Simulation summary

Compound & Symmetry & Case & Theory & Remark & Specific surface energy [J/m^2] \\
\hline
Ca₂LaIr(010) surface & Pnma & thickness t = 4.8 Å & mBEEF & doubtful: it includes the strain energy of another functional's geometry & 0.6 \\
Cu2GaAlSe4 & I-4 & (100) surface & r²SCAN & - & 0.8 \\
Ba₃SrRe₂O₉(101̄1) surface & P3̄m1 & - & r²SCAN & - & 0.9 \\
LiBaP & P63/mmc & (11-20) surface, 9.0 Å film & PBEsol & - & 0.8 \\
RbLi₆(BO₃)₂F(100) surface & Pnma & terminated by Li₄O₂ over F & r²SCAN & - & 0.8 \\
TiMnH(101̄1) surface & R3 & - & r²SCAN & - & 1.5 \\
DyPd7Au4 & P-1 & (001) surface & RPBE & - & 0.7 \\
Sc₂Al₃(331) surface & Fdd2 & - & r²SCAN & - & 1.4 \\